Calculations on Co4NbV in No. 216 with DFT-LDA yield a unit cell volume (Z = 4) of 272.2 Å³ and a volume per atom of 11.34 Å³. With PET-OMat-S (machine-learned potential), we obtain for Pt3Sc4Sn in No. 25 a unit cell volume of 159.4 Å³ and a number of atoms in the cell of 8. With r2SCAN meta-GGA, we obtain for GeO4Ti in No. 20 a unit cell volume (Z = 4) of 467.2 Å³. Calculations on Hf2O6Si in No. 13 with r2SCAN meta-GGA yield a unit cell volume (Z = 8) of 848.2 Å³ and a volume per atom of 11.78 Å³. With MACE-MPA-0 (machine-learned potential), we obtain for tin carbide in No. 156 a unit cell volume of 161.6 Å³, a number of atoms in the cell of 10 and a volume per atom of 16.16 Å³. Calculations on F5RbSi in No. 33 with r2SCAN meta-GGA yield a unit cell volume of 400.1 Å³, a number of formula units Z of 4 and a volume per atom of 14.29 Å³. Calculations on Pd2Pt3Zn4 in No. 164 with r2SCAN meta-GGA yield a unit cell volume of 128.2 Å³ and a number of formula units Z of 1. Calculations on Hg4SeS3 in P-43m with Stillinger-Weber (force field) yield a unit cell volume of 206.6 Å³, a number of atoms in the cell of 8 and a volume per atom of 25.83 Å³. Calculations on Co7Ni3 in No. 12 with MACE-MPA-0 (machine-learned potential) yield a unit cell volume of 218.9 Å³ and a number of formula units Z of 2. Calculations on hafnium diselenide in No. 205 with DFT-LDA yield a unit cell volume of 271.9 Å³, a number of formula units Z of 4 and a volume per atom of 22.66 Å³. With r2SCAN meta-GGA, we obtain for AgCuRu in No. 156 a unit cell volume of 42.41 Å³ and a number of atoms in the cell of 3. Calculations on zinc-blende boron phosphide in No. 216 with PET-MAD-S 1.6 (machine-learned potential) yield a unit cell volume (Z = 4) of 93.62 Å³.